Simulation summary

[TPSS] PtLaP (space group No. 187): heat of formation = -1.36 eV per atom
[r2SCAN meta-GGA] KAlB4H16 (space group No. 70): first moment of the normalized potassium partial phonon density of states = 86 1/cm, first moment of the normalized aluminum partial phonon density of states = 310 1/cm, first moment of the normalized boron partial phonon density of states = 579 1/cm, first moment of the normalized hydrogen partial phonon density of states = 1342 1/cm